First-principles data

Ba2ZnAs2(010) grown on MgO(100)
functional: r²SCAN+rVV10
work of separation: 0.49 J/m²
shortest distance across: 2.98 Å
interface dipole: -0.08 eV

B6O(01-12) grown on Cr2O3(01-12)
functional: r²SCAN+rVV10
work of separation: 3.05 J/m²
shortest distance across: 1.45 Å
interface dipole: 1.62 eV

I4/m Ti5Se4(110) on P2/c ScTaO4(010)
functional: r²SCAN+rVV10
remark: this method failed a lab check: work of separation
work of separation: 0.98 J/m²

Fd-3m La2Zr2O7(110) on Pnma CaZrO3(100)
functional: r²SCAN+rVV10
work of separation: 1.10 J/m²
shortest distance across: 2.11 Å
interface dipole: -0.266 eV

Pt2Si(101) grown on Mg(10-10)
functional: r²SCAN+rVV10
work of separation: 2.59 J/m²
shortest distance across: 2.54 Å
contact potential: 1.39 eV

YCuS2(100) grown on CdTe(100)
functional: r²SCAN+rVV10
work of separation: 0.617 J/m²
shortest distance across: 2.60 Å
interface dipole: -0.627 eV

Ag(111) grown on Si2N2O(100), lattice match 3
functional: r²SCAN+rVV10
remark: this method failed a lab check: work of separation
work of separation: 1.40 J/m²

CaF2(111) grown on ZnO(0001)A
functional: r²SCAN+rVV10
work of separation: 0.86 J/m²
shortest distance across: 2.03 Å
interface dipole: 2.14 eV

interface between Nb(110) and NaTaO3(120) (orthorhombic perovskite type)
functional: r²SCAN+rVV10
remark: this method failed a lab check: a work of adhesion's change between two substrates
work of separation: 1.79 J/m²
work of adhesion (at most twice the metal's surface energy): 1.79 J/m²
contact angle: 106 degrees

I4/mmm TiAl3(101) on Cmcm CaSO4(001)
functional: r²SCAN+rVV10
remark: this method failed a lab check: work of separation
work of separation: 0.437 J/m²

ScSi(010) grown on Cu(111)
functional: r²SCAN+rVV10
work of separation: 2.40 J/m²
shortest distance across: 2.38 Å
contact potential: -2.26 eV

Sn(101) grown on LaMg3(111), lattice match 3
functional: r²SCAN+rVV10
work of separation: 2.19 J/m²
shortest distance across: 2.95 Å
contact potential: 1.73 eV